KBF₄ (Ama2, No. 40)
functional: GGA-PBE
volume of the unit cell: 404.4 Å³
number of atoms in the cell: 24

SnHgPb₂S₄ (Pmm2, No. 25)
functional: HSE
volume of the conventional unit cell: 198.6 Å³
number of formula units Z: 1
volume per atom: 24.83 Å³

MnAg3 (Pm-3m)
functional: r²SCAN
remark: not the ground state
cell volume V (Z = 1): 68.48 Å³

chalcopyrite AlAgS₂
functional: r²SCAN
volume of the unit cell: 338.6 Å³
number of formula units Z: 4

GaMnFe₂ (I4/mmm, No. 139)
functional: r²SCAN
cell volume: 105.0 Å³
number of formula units Z: 2

SnO (Cmc21)
functional: rev-vdW-DF2
unit cell volume: 287.2 Å³
number of atoms in the cell: 16
volume per atom: 17.95 Å³

PuTmK₂O₆ (Fm3̄m, No. 225)
functional: r²SCAN
cell volume V: 594.4 Å³
number of formula units Z: 4
volume per atom: 14.86 Å³

RuTi₁₁Pb₁₂O₃₅F (Fmm2, No. 42)
functional: r²SCAN
volume of the conventional unit cell: 3118 Å³
number of formula units Z: 4

Sn₂InAg₉ (P6̄m2, No. 187)
functional: GGA-PBE
conventional cell volume (Z = 1): 239.3 Å³

Mg₃PAs (Pmm2, No. 25)
functional: SevenNet-l3i5 (machine-learned potential)
unit-cell volume: 116.1 Å³
number of atoms in the cell: 5
volume per atom: 23.22 Å³

CoMn₃B₄ (Pm, No. 6)
functional: GGA-PBEsol
unit-cell volume (8 atoms): 63.52 Å³
volume per atom: 7.939 Å³

In₆PAs₅ (C222, No. 21)
functional: GGA-PBEsol
unit-cell volume: 665.0 Å³
number of atoms in the cell: 24

IrO₂ (P4₂/mnm, No. 136)
functional: vdW-DF-C09
volume of the conventional unit cell: 63.54 Å³
number of atoms in the cell: 6

α-ThSi2-type LaSi₂
functional: HSE
volume of the conventional unit cell: 259.0 Å³
number of formula units Z: 4

CSi₇ (R3, No. 146)
functional: PET-OMAD-S (machine-learned potential)
unit cell volume (hexagonal axes, 24 atoms): 371.2 Å³

La₂MgO₄ (Imma, No. 74)
functional: GGA-PBEsol
unit cell volume (28 atoms): 434.4 Å³